Simulation summary

We ran DFT-PBEsol on InBN$_2$ in P3m1 and found that its unit cell volume is 41.33 Å³, its number of formula units Z is 1 and its volume per atom is 10.33 Å³.

When VGeSi in P4mm is calculated with DFT (LDA), the unit cell volume is 158.3 Å³ and the number of atoms in the cell is 12.